Simulation summary

DFT-r2SCAN run on Y2Ni5Cu5 (space group No. 47) finished: E_hull = 0.0 meV per atom, atomization energy per atom = 4.50 eV/atom, DOS at EF = 0.36 per eV per atom, bare electronic specific heat coefficient γ = 10.1 mJ/(mol K²), ρ_calc = 7.93 g/cc
DFT-r2SCAN run on MgAg2Zn (space group No. 123) finished: E_hull = 21 meV per atom, atomization energy per atom = 2.35 eV/atom, DOS at EF = 0.26 per eV per atom, bare electronic specific heat coefficient γ = 2.40 mJ/(mol K²), ρ_calc = 7.61 g/cc